Calculated properties

HSE06 gives Cd<sub>3</sub>PI<sub>3</sub> in Pm a calculated direct band gap of 2.25 eV.
PBEsol gives the ordered NiGe<sub>0.5</sub>Si<sub>0.5</sub>(010) surface in Pmc2<sub>1</sub> (11.2 Å film) a work function of 4.48 eV.